Simulation summary

[r²SCAN+rVV10] AlB2-type YSi2(11-20)/trigonal La2O3(01-11) interface (remark: this method failed a lab check: work of separation): work of separation = 1.32 J/m²
[PET-OMat-S (machine-learned potential)] Au2YbLiP2 (P-3m1, no. 164): lowest optical phonon at the zone centre (negative if imaginary) = 52.97 cm⁻¹
[r2SCAN] LaCdIn5 (P4/mmm) (remark: doubtful): density of states within about 0.2 eV of the Fermi level = 0.342 states/eV per atom, elastic constant C33 = 82.40 GPa
[r2SCAN] GaNb3N4 (Pm-3m): shear modulus = 72 GPa, Young's modulus = 200 GPa
[HSE06] (110) fluorite ThO2 surface, ThO2 termination above ThO2, from the bulk band edges: surface electron affinity = -0.45 eV
[rSCAN] C4H4Cl2 (P-1), at 6 GPa (remark: doubtful): hole mass (harmonic mean over directions) = 1.727 m_e
[r²SCAN + spin-orbit coupling] InAlSb2 (P-4m2) (remark: The undoped crystal's own electrons and holes change the coefficient by 10 μV/K or more up to 10¹⁸ per cm³ at 900 K, and the second set's often at heavier doping and lower temperature too. Those values hang on the gap, and on giving electrons and holes the same relaxation time. r2SCAN usually makes a gap too narrow. HSE06 gives these bands a gap of 1.02 eV): undoped Seebeck coefficient with scattering by density of states (600 K) = -269 μV/K, undoped Seebeck coefficient with scattering by density of states (900 K) = -202 μV/K
[r2SCAN] (12-2) Pb2K6O5 surface (P-1, no. 2), O termination above K6Pb2O4, from the bulk band edges: surface electron affinity = 0.80 eV
[r2SCAN] Al4Zn4Ag3 (P-1, no. 2): elastic constant (C24) = 9.9 GPa, elastic constant (C25) = -3.8 GPa, elastic constant (C26) = -22.5 GPa, elastic constant (C34) = 11.5 GPa, elastic constant (C35) = -3.8 GPa, elastic constant (C36) = 0.0 GPa
[r2SCAN] AuMn2C (R-3m, no. 166): electrons per atom (filled shells, Mn 3d) = 5.5, band centre from the Fermi level (filled shells, Mn 3d) = -3.07 eV, electrons per atom (filled shells, Au 5d) = 9.7, band centre from the Fermi level (filled shells, Au 5d) = -4.70 eV, electrons per atom (filled shells, C 2p) = 3.5, band centre from the Fermi level (filled shells, C 2p) = -5.19 eV
[r²SCAN+rVV10] Mn2AgGeTe4 (I-42m, no. 121): mean phonon frequency = 115 cm-1, Debye temperature of the mean phonon frequency = 221 K, widest phonon gap = 45 cm-1, zero point energy = 21.5 meV/atom, isochoric specific heat at 298 K = 0.241 J/(g K)
[r²SCAN+rVV10] AlFeSb6 (C2/m, no. 12): electrons per atom (filled shells, Fe 3d) = 7.0, band centre from the Fermi level (filled shells, Fe 3d) = -1.82 eV, electrons per atom (filled shells, Al 3p) = 2.2, electrons per atom (filled shells, Sb 5s) = 1.7, band centre from the Fermi level (filled shells, Sb 5s) = -9.30 eV, electrons per atom (filled shells, Sb 5p) = 3.3
[r2SCAN] CuRh2MgY4 (P4/mmm, no. 123): states at the Fermi level = 0.59 per eV per atom
[r2SCAN] Ga2Ti2Sc (P4/mbm, no. 127): volume = 17.8 Å³ per atom
[PBEsol] InAlRaTe4 (I222, no. 23), uniaxially strained by +2.4% along [100], zero transverse strain: lowest optical phonon at the zone centre (negative if imaginary) = 23.99 cm⁻¹
[HSE06] W2P3 (C2/m, no. 12) (remark: doubtful: it includes the strain energy of another functional's geometry): formation energy = -0.41 eV per atom
[PBEsol] IrZrSi (P2_1/m, no. 11): density of states within about 0.4 eV of the Fermi level = 0.550 states/eV per atom, energy relative to the P-62m structure = 1.67 meV/atom
[r2SCAN] AlCu4 (P2_13, no. 198): field gradient Vzz (Al) = 0.46 ×10²¹ V/m², field gradient's asymmetry (Al) = 0.00, quadrupole coupling size (Al) = 1.62 MHz, highest NQR line (Al) = 0.485 MHz
[r²SCAN and r²SCAN+rVV10] BaTeS3 (Pnma, no. 62): electronic permittivity = 5.93, ionic permittivity = 7.27, refractive index = 2.44, birefringence = 0.075, reflectance below the gap = 0.175, electronic polarisability = 20.9 Å³ per formula unit
[LDA] ordered In0.6Ga0.4As (I-4m2, no. 119) (remark: doubtful: it includes the strain energy of another functional's geometry): formation energy = -0.25 eV per atom
[r2SCAN] Zr3Ru2OsB3 (Pmma), (311) surface: work function = 4.05 eV
[r²SCAN+rVV10] LaGeO2(PO4) (P-1): volume = 11.2 Å³ per atom
[r²SCAN+rVV10] ZnTe(111)B/Mg4Nb2O9(0001) interface: work of separation = 1.08 J/m², shortest distance across = 1.98 Å, interface dipole = 2.01 eV
[PBEsol] Al3Cr (I4/mmm, no. 139), uniaxially strained by +2% along [001], zero transverse strain (remark: not the ground state): density of states within about 0.2 eV of the Fermi level = 0.447 states/eV per atom, spin polarisation near the Fermi level = 13.78 %, largest spin moment on one atom = 2.140 μB, magnetocrystalline anisotropy (positive for an easy axis) = 0.008 meV/atom, magnetocrystalline anisotropy per volume (positive for an easy axis) = 0.090 MJ/m³, orbital moment of the most magnetic element = -0.007 μB